Calculated properties

Task: estimate the r²SCAN result for Re2BeAlSi2 [P4mm].
Answer: energy of formation -0.3 eV/atom